Simulation summary

Q: What does r2SCAN meta-GGA give for the Li-Ni-Al compound Li₃Ni₂Al₃ (No. 189) (remark: the magnetic order is undecided)?
A: The magnetic moment is 0.13 μB per formula unit.